DFT results

tetragonal Ag1 La1 Zr2 (P4mm, #99)
functional: DFT-r2SCAN
bulk modulus B_0: 70 GPa

monoclinic Sb2 Se1 (C2/m, #12)
functional: r2SCAN+rVV10
bulk modulus B_0: 60 GPa

turquoise (CuAl6(PO4)4(OH)8·4H2O)
functional: DFT-r2SCAN
bulk modulus B_0: 86 GPa

Tm2CS (R-3m)
functional: r2SCAN+rVV10
bulk modulus B_0: 124 GPa

ScPdCuZn (F-43m)
functional: DFT-r2SCAN
bulk modulus B_0: 123 GPa

Ho3WB7 (Cmcm)
functional: DFT-r2SCAN
bulk modulus B_0: 185 GPa

Hf2GaC (R-3m)
functional: DFT-PBEsol
bulk modulus B_0: 147 GPa

Pd2Pt8Zn (C2/m)
functional: DFT-r2SCAN
bulk modulus B_0: 242 GPa

monoclinic Lu1 Mo1 O4 (C2/c, #15)
functional: r2SCAN+U
bulk modulus B_0: 175 GPa

Fe3Ni13 (P-6m2)
functional: DFT-r2SCAN
bulk modulus B_0: 211 GPa

rhombohedral Ba12 Mo2 O36 Zr9 (R-3m, #166)
functional: DFT-r2SCAN
bulk modulus B_0: 140 GPa

cubic In1 O1 Y3 (Pm-3m, #221)
functional: DFT-r2SCAN
bulk modulus B_0: 87 GPa